Simulation summary

formula	space group	functional	volume [Å³/atom]
Zr8Mn	I4/mmm	r2SCAN	23
V3Ni4Pt4	Immm	r2SCAN	13
LaNiGe	I41md	r2SCAN	21
TcAu2Tl5	C2/m	r2SCAN	25